{"formula": "K2NaHgF6", "sg": "P21/c", "xc": "r2SCAN", "shortest Hg–F distance [Å]": 2.08, "shortest Na–F distance [Å]": 2.18, "shortest K–F distance [Å]": 2.62}
{"formula": "ZrSnTe", "sg": "P4/nmm, tetragonal", "case": "p-type carriers", "xc": "r²SCAN + spin-orbit coupling", "remark": "The undoped crystal's own electrons and holes change the coefficient by 10 μV/K or more up to 10²⁰ per cm³ at 300 K, up to 10²¹ at 600 K and up to 10²¹ at 900 K, and the second set's often at heavier doping and lower temperature too. Those values hang on the overlap, and on giving electrons and holes the same relaxation time. r2SCAN can close a real gap. HSE06 gives these bands no gap", "maximum PF/τ at 300 K [×10¹⁰ W/(m K² s)]": 34, "maximum PF/τ at 900 K [×10¹⁰ W/(m K² s)]": 39}